DFT results

When Al₃GaGeSb₂Te in Cm is calculated with MACE-MPA-0 (machine-learned potential), the shear modulus (Hill average) is 23.81 GPa, the Young's modulus (Hill average) is 61.76 GPa, the highest zone-centre vibration of the computed cell is 308.5 cm⁻¹, the energy of mixing from Ga4GeSb2Te and Al4GeSb2Te in the I-42m structure is -1.832 meV/atom, the Poisson's ratio (Hill average) is 0.297 and the longitudinal speed of sound in a polycrystal is 4.371 km/s.
When BaAl₂SnS₆ in C2/c is calculated with r2SCAN+rVV10, the elastic constant (C44) is 30.1 GPa, the elastic constant (C55) is 28.3 GPa, the elastic constant (C66) is 17.3 GPa, the elastic constant (C15) is 2.8 GPa, the elastic constant (C25) is 6.2 GPa and the elastic constant (C35) is -6.8 GPa.
When YAmO₄ in R3̄m is calculated with r2SCAN meta-GGA, the site moments (Am) is 4.16 μB.
We ran r2SCAN+D3(BJ) on O1-nickel(IV) oxide in P3̄m1 and found that its lowest optical phonon at the zone centre (negative if imaginary) is 532.7 cm⁻¹.
When WRu₂Ir in Ama2 is calculated with r2SCAN meta-GGA, the interband ε2 (3 eV) is 40 and the interband ε2 (5 eV) is 13.
When Ca2MgAsP in Cmc21 is calculated with r2SCAN + spin-orbit coupling, the undoped Seebeck coefficient (a, 900 K) is -624 μV/K, the undoped Seebeck coefficient (b, 900 K) is -27 μV/K and the undoped Seebeck coefficient (c, 900 K) is -205 μV/K.
We ran r2SCAN with HSE06 band edges on the ScNi/α-Ga₂O₃(0001) metal-semiconductor junction (remark: this method failed its lab check) and found that its electron barrier is -0.32 eV and its hole barrier is 4.95 eV.
We ran r2SCAN + spin-orbit coupling on conduction-band electrons in AlGeP in P3m1 (remark: The undoped crystal's own electrons and holes change the coefficient by 10 μV/K or more up to 10¹⁸ per cm³ at 900 K, and the second set's often at heavier doping and lower temperature too. Those values hang on the gap, and on giving electrons and holes the same relaxation time. r2SCAN usually makes a gap too narrow. HSE06 gives these bands a gap of 1.20 eV) and found that its Seebeck coefficient at 600 K (doping 1e+18 per cm³) is -616 μV/K, its Seebeck coefficient at 600 K (doping 1e+19 per cm³) is -419 μV/K, its Seebeck coefficient at 600 K (doping 1e+20 per cm³) is -228 μV/K and its Seebeck coefficient at 600 K (doping 1e+21 per cm³) is -85 μV/K.
We ran r2SCAN+rVV10 with HSE06 band edges on the CdCN₂(011̄2) (R3̄m)/Zr₃GeO₈(001) (I4̄2m) heterojunction and found that its valence offset (film less substrate) is 2.13 eV and its conduction offset (film less substrate) is 0.00801 eV.
We ran SevenNet-0+D3(BJ) (machine-learned potential) on an atomically thin sheet of disodium hexachloropalladate in R3̄ (2-layer) and found that its cleavage energy is 0.3 J/m².
When LaMg₄Si₂ in P4₂/mnm is calculated with r2SCAN meta-GGA, the quadrupole coupling size (Mg) is 2.13 MHz, the highest NQR line (Mg) is 0.631 MHz, the field gradient Vzz (Si) is 2.24 ×10²¹ V/m² and the field gradient's asymmetry (Si) is 0.17.
We ran r2SCAN with HSE06 band edges on Mn3Ti on amorphous HfO2 (remark: a learned potential made the glass; doubtful) and found that its hole barrier is 4.087 eV.
We ran PBEsol + spin-orbit coupling on Ba₂TaO₄ in I4/mmm and found that its superconducting temperature at other mu star (0.10) is 0.61 K and its superconducting temperature at other mu star (0.16) is 0.00 K.
We ran r2SCAN + spin-orbit coupling on Na₂LaInCl₆ in R3 and found that its valence spin splitting is 1 meV, its conduction spin splitting is 12 meV and its conduction spin splitting coefficient α is 0.08 eV Å.
When PtGeTe in Pca2₁ (temperature: 600, bands: hse06, carriers: holes, doping: 19) is calculated with perturbation theory (r2SCAN), the electronic permittivity, as AMSET was given it is 25.2.
We ran r2SCAN+rVV10 on C6H4AgN3O3 in P-1 and found that its bulk modulus is 29 GPa.
When Sc2Te in Pnma is calculated with r2SCAN meta-GGA, the bulk modulus is 73 GPa.
When C₁₂H₁₃N₃S in P1̄ is calculated with r2SCAN+rVV10, the mean Bader basin volume (C) is 10.6 Å³, the mean Bader basin volume (H) is 6.2 Å³, the mean Bader basin volume (N) is 12.9 Å³ and the mean Bader basin volume (S) is 26.2 Å³.
When Fr₃CmSb₂O₆ in P3̄m1 is calculated with r2SCAN meta-GGA, the energy above hull is 0.0 meV/atom, the density is 7.27 g/cm³, the net moment is 0.00 μB per formula unit and the formation energy with spin-orbit coupling is -2.000 eV/atom.
When Ba₃Ga₄Sn₄ in Immm is calculated with r2SCAN meta-GGA, the wavelength (dip in reflectance) is 660 nm and the reflectance (dip in reflectance) is 48 %.
When NaLiHSiB3O8 in P21/c is calculated with revPBE+D3, the energy of formation is -2.3 eV per atom.
When IrN2 in P21/c (+2.4% biaxial strain in the (010) plane, other dimensions held) is calculated with DFT (PBEsol), the computed band gap is 0.3 eV.
When Bi3InSn2Se8 in C2/m is calculated with r2SCAN+rVV10, the vibrational free energy (50 K) is 18 meV/atom, the vibrational free energy (100 K) is 10 meV/atom, the vibrational free energy (200 K) is -20 meV/atom, the vibrational free energy (298 K) is -62 meV/atom, the vibrational free energy (600 K) is -234 meV/atom and the vibrational free energy (1000 K) is -522 meV/atom.
When In₅GaAl₂N₂P₆ in Cm (uniaxial strain ∥ [001]: -2%) is calculated with MACE-MPA-0 (machine-learned potential), the energy relative to the unstrained cell is 2.685 meV/atom and the uniaxial stress, positive in tension is -1.971 GPa.